Simulation summary

We ran r2SCAN+rVV10 on C18H14N4 [P-1, triclinic] and found that its cell volume V is 342.0 Å³, its number of formula units Z is 1 and its volume per atom is 9.500 Å³. We ran DFT-PBEsol on Cs3InF4 [R3m] and found that its volume of the conventional unit cell (hexagonal axes, Z = 3) is 618.3 Å³.